Computed values

tetragonal Ag3Br2Cl2Li in P4mm, tetragonal by GFN1-xTB (tight binding) -> unit cell volume (8 atoms) 179.1 Å³
orthorhombic IrO3Sr in Imma, orthorhombic by DFT-PBEsol -> unit-cell volume (Z = 4) 241.9 Å³, volume per atom 12.10 Å³
InN in F-43m by DFT (LDA) -> unit-cell volume (Z = 4) 120.4 Å³
ilmenite-type zinc tin trioxide by DFT-r2SCAN -> volume of the unit cell (hexagonal axes) 341.9 Å³, number of atoms in the cell 30
orthorhombic Ag3CuLa2 in Pmm2, orthorhombic by MACE-MPA-0 (machine-learned potential) -> volume of the conventional unit cell (6 atoms) 145.2 Å³
tetragonal IrMo4Ni2Rh in P4/mmm, tetragonal by DFT (LDA) -> volume of the unit cell 107.1 Å³, number of atoms in the cell 8
BaTaIr in P4/nmm by DFT-r2SCAN -> volume of the conventional unit cell 166.6 Å³, number of formula units Z 2
Y2Co2CSn2 in C2/m by DFT-PBEsol -> unit-cell volume (14 atoms) 252.2 Å³, volume per atom 18.01 Å³